Task: estimate the PBEsol result for orthorhombic Cd2AlAsN4 in Pmn21, No. 31 (remark: doubtful).
Answer: mean electronic relative permittivity 6.513 and long-wavelength refractive index (mean over directions) 2.552

Task: estimate the SG4 result for tetragonal ordered MgS0.5Se0.5 in I-42d, No. 122.
Answer: mean electronic relative permittivity 4.485, long-wavelength refractive index (mean over directions) 2.118 and birefringence (extraordinary less ordinary index) 0.002

Task: estimate the PBEsol result for monoclinic KZrO3 in C2/m, No. 12.
Answer: mean electronic relative permittivity 3.961 and long-wavelength refractive index (mean over directions) 1.990

Task: estimate the PBEsol result for trigonal KIrSe2 in P-3m1, No. 164 (remark: doubtful).
Answer: mean electronic relative permittivity 10.36 and long-wavelength refractive index (mean over directions) 3.219

Task: estimate the PBEsol result for orthorhombic BaSrCa2Zn2Te6 in Amm2, No. 38.
Answer: mean electronic relative permittivity 7.695 and long-wavelength refractive index (mean over directions) 2.774

Q: What does LDA+U give for tetragonal Rb2CaCl4 in I4/mmm, No. 139?
A: The mean electronic relative permittivity is 2.542, the long-wavelength refractive index (mean over directions) is 1.594 and the birefringence (extraordinary less ordinary index) is 0.000.

Task: estimate the PBEsol result for orthorhombic Ba2Sr2AsBiO in Imm2, No. 44 (remark: doubtful).
Answer: mean electronic relative permittivity 9.732 and long-wavelength refractive index (mean over directions) 3.120

Task: estimate the r²SCAN result for cinnabar-type mercury telluride (remark: doubtful).
Answer: mean electronic relative permittivity 12.20 and long-wavelength refractive index (mean over directions) 3.493
Experimentally, HgTe (F-43m) has a refractive index of 3.7. Experimentally, HgTe (phase not stated) has an electronic permittivity of 14 (1.4e+18 carriers per cm³, 296 K, n-type, background value at plasma edge, in 22.4 kG field, infrared magnetoplasma reflection).

Q: What does PBEsol give for trigonal Ca5MgTe6 in P31m, No. 157?
A: The mean electronic relative permittivity is 5.361 and the long-wavelength refractive index (mean over directions) is 2.315.

Task: estimate the r²SCAN result for rhombohedral Na2LiInBr6 in R3, No. 146.
Answer: mean electronic relative permittivity 2.991, long-wavelength refractive index (mean over directions) 1.730 and birefringence (extraordinary less ordinary index) -0.081